Formula  Symmetry  System  Theory  Remark  Result
Bi2NiMnO6  C2/c, #15  evaluated at temperature T = 600 K  r2SCAN+U  -  frequency ω at which the normalized cumulative κ_L reaches 50% 43 cm⁻¹; frequency ω at which the normalized cumulative κ_L reaches 90% 231 cm⁻¹
Mn2Bi  P4/nmm, #129  -  HSE06 hybrid DFT  not the ground state; doubtful  VRH shear modulus G 22.46 GPa; Hill Young's modulus E_H 59.00 GPa; c11 84.07 GPa; c12 34.45 GPa; c13 35.12 GPa; c33 98.09 GPa
Ba6P3Br2Cl  P-3m1, #164  -  HSE06 hybrid DFT  -  calculated minimum direct band gap 1.86 eV; calculated band-gap energy (incl. SOC) 1.84 eV
Mo4ReS9Te  Cm, #8  2D sheet, thickness 1 layer  rVV10  -  cleaving energy 0.4 J/m²